Computed values

BaZrN2O8 [P-3m1]
functional: PBEsol0
lowest Γ-point phonon frequency excluding acoustic modes (imaginary reported as negative): -141.4 cm^-1

orthorhombic Sr₂IrGa [Amm2]
functional: r²SCAN
volume: 28.3 Å^3/atom